Computed values

[r²SCAN with hybrid band edges] amorphous Lu0.7Hf0.3O1.65 on 4H-SiC (remark: a learned potential made the glass): valence band offset (barrier for holes from 4H-SiC into Lu0.7Hf0.3O1.65) = 2.171 eV
[HSE06 hybrid DFT] BaLuTe2F (space group P4/mmm): theoretical band gap Eg = 1.6 eV
[r2SCAN meta-GGA] Sc8Ru2Pd (space group Imm2): ωp = 1.82 eV, √⟨v_F²⟩ = 1.51 ×10⁵ m/s, ρ0 × λ = 24.7 ×10⁻¹⁶ Ω m², ħω_p,min = 1.23 eV, maximum plasma frequency = 2.58 eV, figure of merit ρλ along the optimal transport axis = 12.5 ×10⁻¹⁶ Ω m²
[r²SCAN+U] NiNb2O6 (space group P321), temperature: 300 K: 50% quantile of the κL-weighted phonon frequency distribution for a 100 nm grain size = 77 1/cm, 90% quantile of the κL-weighted phonon frequency distribution for a 100 nm grain size = 234 1/cm
[r²SCAN+rVV10] InAlSb2 (space group R3m): formation energy relative to the convex hull = 15 meV/atom, E_coh per atom = 3.20 eV atom⁻¹, mass density = 5.03 g/cc, formation energy per atom including spin-orbit coupling = -0.206 eV atom⁻¹
[MACE-MPA-0 (machine-learned potential)] Zr3V3C5N (space group P4/mmm): lowest optical-branch frequency at the BZ center (negative for an imaginary mode) = -63.23 1/cm
[r²SCAN+rVV10] Ge3(BF4)F5 (space group P2_1/c): effective mass of electrons along the crystallographic b axis = 4.8 m0, electron effective mass at 14° from c* = 5.1 m0, me* (14° from [100]) = 8.2 m0
[PBE0] tetragonal rutile SnO2, Ga_Sn-In_Sn complex (remark: the host may rearrange around Ga_Sn–In_Sn(0)): acceptor ionization energy (0/-) = 1.38 eV
[r²SCAN+rVV10] Cu2CrSe4 (space group I-42m), at 600 K: median mean free path Λ of thermal energy carriers = 21 nm, median heat-carrier speed = 1.9 km/s, median phonon lifetime (heat-carrying modes) = 10 ps
[r²SCAN+rVV10] La4GeAsN (space group Cmcm): La 5d orbital occupancy per atom = 1.8, normalized first moment of the occupied La 5d projected density of states about EF = -2.31 eV, La 4f orbital occupancy per atom = 0.2, normalized first moment of the occupied La 4f projected density of states about EF = -2.02 eV, Ge 4s orbital occupancy per atom = 1.4, normalized first moment of the occupied Ge 4s projected density of states about EF = -7.91 eV
[r2SCAN meta-GGA] La2P4O13 (space group C2/c): elastic tensor component C11 = 117 GPa, elastic tensor component C12 = 21.7 GPa, elastic tensor component C13 = 37.3 GPa, elastic tensor component C22 = 109 GPa, elastic tensor component C23 = 23.3 GPa, elastic tensor component C33 = 145 GPa
[r2SCAN meta-GGA] LiNi2IO6 (space group R3), V_I^× center, 40-atom simulation cell, with respect to the elemental phases (remark: doubtful: it includes the strain energy of another functional's geometry): formation energy = 6.2 eV